Q: What does r2SCAN give for BaLaGa₃O₇ in Cmm2, orthorhombic?
A: The elastic constant (C44) is 30.2 GPa, the elastic constant (C55) is 45.9 GPa and the elastic constant (C66) is 44.1 GPa.

Q: What does r2SCAN+U give for ZnMoF₅ in C2/c, monoclinic?
A: The mean Bader basin volume (Zn) is 9.2 Å³, the mean Bader basin volume (Mo) is 13.3 Å³ and the mean Bader basin volume (F) is 14.7 Å³.

Task: estimate the r2SCAN result for CuTaS₂ in P6₃/mmc, hexagonal.
Answer: interband ε2 (0.5 eV) 0.00, interband ε2 (0.75 eV) 0.16, interband ε2 (1 eV) 5.4, interband ε2 (1.25 eV) 9.5, interband ε2 (1.5 eV) 9.7 and interband ε2 (2 eV) 13

Task: estimate the r2SCAN result for Cu₃Ir₄O₁₂ in Im-3, cubic.
Answer: energy of formation -0.8 eV per atom

Task: estimate the r2SCAN result for NbNiCu in P-6m2, hexagonal.
Answer: mean Bader basin volume (Nb) 13.6 Å³, mean Bader basin volume (Ni) 13.2 Å³ and mean Bader basin volume (Cu) 12.7 Å³

Q: What does r2SCAN give for the (11-24) facet of ThOsAlH₂ in P6₃/mmc, hexagonal?
A: The work function is 3.7 eV.

Q: What does r2SCAN+rVV10 give for C₁₈H₁₄F₄N₂O₂ in P-1, triclinic?
A: The elastic constant (C24) is -20.3 GPa, the elastic constant (C25) is -14.7 GPa, the elastic constant (C26) is 20.6 GPa, the elastic constant (C34) is -7.1 GPa, the elastic constant (C35) is -1.3 GPa and the elastic constant (C36) is 3.6 GPa.

Task: estimate the r2SCAN+rVV10 result for Cu₂SnTaTe₅ in P2₁/m, monoclinic.
Answer: volume 27 Å³ per atom